Computed values

crystal  symmetry  system  theory  result
AcCrOsO6  P312  -  r2SCAN+U  worst-axis resistivity scaling figure of merit ρ0 × λ 933 ×10⁻¹⁶ Ω m²
TaWReC2N  Amm2  H_i center  r2SCAN  H–host binding energy for a single guest atom -1.48 eV; relaxation volume of one H interstitial 2.8 Å³; H-induced change in net cell magnetic moment (one atom added) 0.00 μB
Y6Bi3SbTe2  C2/m  -  r2SCAN+rVV10  Y 4d partial density of states at the Fermi level per eV per Y atom 0.50; Bi 6s partial density of states at the Fermi level per eV per Bi atom 0.003; Bi 6p partial density of states at the Fermi level per eV per Bi atom 0.082; Sb 5s partial density of states at the Fermi level per eV per Sb atom 0.003; Sb 5p partial density of states at the Fermi level per eV per Sb atom 0.066; Te 5s partial density of states at the Fermi level per eV per Te atom 0.004
Ag2Hf(PO4)2  P-3  -  r2SCAN shifted to the HSE06 gap  ordinary index no at 589 nm (E ⊥ c) 1.75; RI at 589 nm (along c) 1.76
Ba2NiCu  R3m  Vac_Cu⁰ center, 28-atom cell  MS-PBEl  near-Fermi-level density of states (DOS, window half-width ≈ 0.4 eV) 0.820 states/eV per atom
Na4NpO5  I4/m  -  r2SCAN+rVV10  calculated density 5.39 g/cm³; energy above the convex hull of competing phases -59 meV/atom; cohesion energy 4.83 eV/atom
Na2Sn3Cl8  C2/m  -  r2SCAN+rVV10 shifted to the HSE06 gap  index of refraction for b-polarized light (589 nm) 2.06; 589 nm refractive index along an indicatrix axis inclined at 15° to a 2.06; refractive index at 17° from [001] at a wavelength of 589 nm 2.07
AlAs/In0.6875Al0.3125P interface on GaAs(001)  -  -  HSE06 with spin–orbit coupling  ΔEc (In0.6875Al0.3125P relative to AlAs) 0.148 eV; ΔEv (AlAs relative to In0.6875Al0.3125P) 0.017 eV; calculated band gap of AlAs 1.971 eV; calculated band gap of In0.6875Al0.3125P 2.137 eV